At the r2SCAN+rVV10 level, tetragonal LaOCl(001)/cubic Ni(110) (remark: an idealized interface; this method failed its lab check) shows a high-frequency (clamped-ion) inverse interface capacitance of -1.3 m²/F and an additional equivalent oxide thickness (EOT) with clamped ions of -0.4 Å.